Calculations on Ca2Pd2InSn3 (space group Cm) with PET-OMat-S (machine-learned potential) yield a shear modulus (VRH average) of 22.16 GPa, a VRH Young's modulus of 58.70 GPa, a Poisson's ratio (Voigt–Reuss–Hill average) of 0.324, a speed of sound (longitudinal, polycrystalline) of 3.564 km s⁻¹, a vt (polycrystal) of 1.817 km s⁻¹ and a Debye temperature from elastic constants of 211.2 K.
With HSE06, we obtain for Yb5Si3C (space group P63/mcm) a calculated Eg of 0.00 eV.
Calculations on CuGaTe2 (space group R3m) with r2SCAN+rVV10 yield a ⟨ωph⟩ of 128 1/cm, a Debye temperature from the mean phonon frequency of 246 K, a widest phononic band gap of 29 1/cm, a ZPVE of 23.9 meV atom⁻¹ and an isochoric specific heat capacity (298 K) of 0.247 J/g·K. Experimentally, CuGaTe2 (I-42d) has a Debye temperature of 226.2 K (low-temperature limit, T to 0 K).
Calculations on ZrPd7Ge2 (space group I4/mmm) with r2SCAN yield a bulk elastic modulus of 166 GPa.